First-principles data

| Formula | Symmetry | Functional | Largest ω_LO among the polar modes [cm-1] |
|---|---|---|---|
| Eu2BN2Br | R-3m | PBEsol+U | 1783 |
| SrLaAuTe₂Se | Cmcm | r2SCAN and r2SCAN+rVV10 | 176 |